Calculated properties

tetragonal LaOBr [P4/nmm, #129]; DFT-r2SCAN; constant-volume heat capacity (Cv, 50 K): 24.0 J/(mol K); constant-volume heat capacity (Cv, 100 K): 43.8 J/(mol K); constant-volume heat capacity (Cv, 200 K): 61.2 J/(mol K); constant-volume heat capacity (Cv, 298 K): 67.5 J/(mol K); constant-volume heat capacity (Cv, 600 K): 72.9 J/(mol K); constant-volume heat capacity (Cv, 1000 K): 74.1 J/(mol K)